First-principles data

[DFT-PBEsol] Hg₃CdS₄ (space group R3m): cell volume (hexagonal axes) = 608.3 Å³, number of atoms in the cell = 24, volume per atom = 25.35 Å³
[DFT-PBE] Ag (space group Im3̄m): cell volume = 36.00 Å³, number of atoms in the cell = 2, volume per atom = 18.00 Å³
[r2SCAN+U+rVV10] Ni₂CuBiO₆ (space group Pnnm): cell volume (40 atoms) = 428.4 Å³
[DFT-PBE] PdLa (space group Pm3̄m): cell volume = 49.96 Å³, number of atoms in the cell = 2, volume per atom = 24.98 Å³
[PET-OMat-S (machine-learned potential)] Co₃WTi₂Ge₃ (space group Amm2): cell volume = 246.0 Å³, number of atoms in the cell = 18
[DFT (LDA)] defect chalcopyrite Al₂CdTe₄: cell volume (Z = 2) = 427.1 Å³
[MEAM (force field)] L10 PtCo: cell volume = 27.01 Å³, number of formula units Z = 1
[DFT (r2SCAN)] α-PbO2-type MgH₂: cell volume = 118.6 Å³, number of atoms in the cell = 12
[MACE-MPA-0 (machine-learned potential)] Ru₅HfSi₄ (space group P4/mmm): cell volume (Z = 1) = 134.8 Å³
[DFT-PBEsol] V₂PtCoSi₄ (space group Pm): cell volume (Z = 1) = 104.2 Å³
[DFT (r2SCAN)] Cs4Hg2PAs (space group P-6m2): cell volume = 317.0 Å³, number of atoms in the cell = 8
[MACE-MPA-0 (machine-learned potential)] InZnY₂ (space group P4/mmm): cell volume = 99.54 Å³, number of formula units Z = 1
[PBE+U] NiAuF₄ (space group Cmmm): cell volume = 165.8 Å³, number of formula units Z = 2
[DFT (r2SCAN)] OsMgB₂ (space group Pnma): cell volume = 175.4 Å³, number of atoms in the cell = 16, volume per atom = 10.96 Å³
[CHGNet 0.3.0 (machine-learned potential)] Al₃GaN₄ (space group P4̄m2): cell volume = 87.09 Å³, number of formula units Z = 1, volume per atom = 10.89 Å³
[DFT (r2SCAN)] Mg₅CaSb₄ (space group P3̄m1): cell volume (Z = 1) = 273.5 Å³
[DFT-PBE] TiTaB₂ (space group R3̄m): cell volume (hexagonal axes, Z = 3) = 142.7 Å³
[optB88-vdW] NbS (space group P6̄m2): cell volume (2 atoms) = 31.93 Å³
[vdW-DF-cx] K₂GeF₆ (space group P3̄m1): cell volume = 131.7 Å³, number of atoms in the cell = 9
[SCAN] cubic TiC: cell volume = 80.82 Å³, number of formula units Z = 4
[DFT-PBE] TaLiO₃ (space group Cmcm): cell volume (20 atoms) = 288.4 Å³
[DFT (r2SCAN)] PbK₂SeTe (space group P2₁/m): cell volume (Z = 2) = 413.3 Å³, volume per atom = 41.33 Å³
[BLYP] Fe₃Si (space group Fm3̄m): cell volume = 183.4 Å³, number of atoms in the cell = 16
[PET-OMat-S (machine-learned potential)] NiCo₂Mo₃ (space group Cmmm): cell volume = 155.7 Å³, number of atoms in the cell = 12